DFT results

| formula | symmetry | method | vibrational free energy (50 K) [meV/atom] | vibrational free energy (100 K) [meV/atom] | vibrational free energy (200 K) [meV/atom] | vibrational free energy (298 K) [meV/atom] | vibrational free energy (600 K) [meV/atom] | vibrational free energy (1000 K) [meV/atom] |
|---|---|---|---|---|---|---|---|---|
| NiCrO(PO<sub>4</sub>) | No. 15 | r2SCAN+U | 89 | 88 | 82 | 70 | 1 | -143 |
| Ca3TeS2 | P-3m1 | r2SCAN+rVV10 | 32 | 29 | 12 | -16 | -145 | -375 |
| orthorhombic perovskite CaHfO<sub>3</sub> | - | r2SCAN | 60 | 58 | 48 | 30 | -62 | -241 |
| Nb<sub>3</sub>AsP<sub>6</sub>O<sub>24</sub> | No. 146 | r2SCAN | 91 | 90 | 81 | 67 | -9 | -161 |
| EuRu<sub>2</sub>As<sub>2</sub> | No. 139 | r2SCAN | 30 | 26 | 5 | -26 | -164 | -407 |
| Mg3ZnSe4 | P-43m | r2SCAN+rVV10 | 33 | 29 | 10 | -19 | -152 | -387 |
| Ca(BF4)3 | P63/m | r2SCAN | 74 | 71 | 57 | 37 | -61 | -243 |
| CoZrBr6 | C2/c | r2SCAN+U+rVV10 | 21 | 15 | -13 | -51 | -214 | -490 |
| BaSrGa4O8 | Imm2 | r2SCAN | 63 | 60 | 49 | 29 | -68 | -252 |
| D0a NbPt<sub>3</sub> | - | r2SCAN | 24 | 19 | -4 | -38 | -187 | -445 |
| ZnF3 | R-3c | r2SCAN | 46 | 44 | 31 | 9 | -99 | -300 |
| ScVO<sub>3</sub> | No. 62 | r2SCAN+U | 70 | 69 | 62 | 49 | -28 | -185 |
| Er<sub>2</sub>Y<sub>5</sub>Pd<sub>2</sub>Te<sub>2</sub> | No. 44 | r2SCAN | 19 | 12 | -16 | -56 | -223 | -504 |
| In<sub>7</sub>AlP<sub>8</sub> | No. 216 | r2SCAN+rVV10 | 40 | 36 | 19 | -7 | -130 | -352 |
| GdOBr | No. 129 | r2SCAN+rVV10 | 41 | 37 | 19 | -9 | -136 | -361 |
| SrNi2TeO6 | R3 | r2SCAN+U | 65 | 63 | 54 | 38 | -49 | -220 |
| Li<sub>4</sub>P<sub>2</sub>O<sub>7</sub> | No. 2 | r2SCAN | 94 | 93 | 87 | 75 | 9 | -131 |
| AgCu3F7 | P-1 | r2SCAN | 44 | 41 | 25 | 1 | -116 | -328 |
| Sr4BiNTe | I4mm | r2SCAN+rVV10 | 24 | 17 | -10 | -48 | -208 | -480 |
| CaLaFeTaO6 | Pc | r2SCAN+U | 58 | 56 | 45 | 26 | -69 | -253 |
| KPH<sub>2</sub>S<sub>2</sub> | No. 15 | r2SCAN | 108 | 103 | 86 | 62 | -43 | -231 |
| ZrGeO4 | I41/amd | r2SCAN | 75 | 74 | 66 | 52 | -27 | -185 |
| PtS<sub>2</sub>O<sub>6</sub>F<sub>2</sub> | No. 147 | r2SCAN+rVV10 | 87 | 84 | 72 | 53 | -36 | -207 |
| BaGa<sub>2</sub>GeS<sub>6</sub> | No. 1 | r2SCAN | 39 | 35 | 17 | -11 | -137 | -363 |
| BaCa<sub>3</sub>Ge<sub>2</sub> | No. 26 | r2SCAN | 22 | 17 | -9 | -45 | -201 | -468 |
| Ba<sub>2</sub>ScO<sub>3</sub>F | No. 107 | r2SCAN | 46 | 43 | 28 | 5 | -109 | -317 |
| Ba2Cu2HfS5 | C2/m | r2SCAN | 31 | 26 | 6 | -26 | -164 | -407 |
| CaMnFeF<sub>6</sub> | No. 102 | r2SCAN+U | 45 | 43 | 30 | 7 | -102 | -306 |
| Gd2Si2O7 | Pnma | r2SCAN | 81 | 80 | 71 | 55 | -25 | -185 |
| triclinic Ca₂LaRuO₆ | P1̄, triclinic | r2SCAN | 59 | 58 | 47 | 29 | -63 | -243 |
| Nb3B4 | Immm | r2SCAN | 80 | 80 | 74 | 63 | -5 | -150 |
| K<sub>2</sub>Mn<sub>3</sub>Te<sub>4</sub> | No. 72 | r2SCAN+rVV10 | 20 | 12 | -17 | -57 | -225 | -507 |